DFT results

| compound | symmetry | functional | result |
|---|---|---|---|
| LaYSc2O6 | R3 | DFT-PBEsol | cell volume V (hexagonal axes) 427.8 Å³; number of formula units Z 3; volume per atom 14.26 Å³ |
| rhombohedral CrScAs2 | No. 166 | DFT-r2SCAN | cell volume V (hexagonal axes) 221.8 Å³; number of atoms in the cell 12; volume per atom 18.48 Å³ |
| orthorhombic TaSrF7 | No. 63 | DFT-r2SCAN | cell volume V (36 atoms) 704.2 Å³ |
| SiGe7 | Pmm2 | DFT (LDA) | cell volume V 350.5 Å³; number of atoms in the cell 16 |